Computed values

| compound | symmetry | system | theory | remark | E(0/+) - E<sub>VBM</sub> [eV] | E<sub>CBM</sub> - E(0/+) [eV] |
|---|---|---|---|---|---|---|
| Cd<sub>3</sub>SiO<sub>5</sub> (tricadmium silicate) | P4/nmm, no. 129 | P<sub>Si</sub> | r2SCAN with HSE06 band edges | Its formation energy is below zero at every Fermi level, so either the crystal takes up this defect in bulk, or a competing phase that would limit it isn't listed | 2.50 | 0.02 |